DFT results

With a model fitted to full electron-phonon transport (PBEsol, on bands fitted to HSE06's, with spin-orbit coupling), we obtain for tetragonal AgBSe2 [I-42d] an optimized power factor S²σ for electron doping (directional mean, model calibrated on full matrix elements) of 12 μW/(cm K²). With a model fitted to full electron-phonon transport (PBEsol, on bands fitted to HSE06's), we obtain for rhombohedral Ba3ZnO4 [R-3c] an optimized power factor S²σ for electron doping (directional mean, model calibrated on full matrix elements) of 2.9 μW/(cm K²). With a model fitted to full electron-phonon transport (PBEsol, on bands fitted to HSE06's, with spin-orbit coupling), we obtain for tetragonal CuBe2BS4 [I-42m] (carriers: electrons) an optimized power factor S²σ for electron doping (directional mean, model calibrated on full matrix elements) of 19 μW/(cm K²). With a model fitted to full electron-phonon transport (PBEsol, on bands fitted to HSE06's, with spin-orbit coupling), we obtain for tetragonal LiMg2InTe4 [I-42m] an optimized power factor S²σ for electron doping (directional mean, model calibrated on full matrix elements) of 5.0 μW/(cm K²).